R-3m Cs2O(0001) on F-43m GaAs(111)A, fit 2 by r²SCAN+rVV10 => work of separation W_sep 0.418 J/m², minimum distance across the interface d_min 3.99 Å, interface dipole potential step ΔV -1.71 eV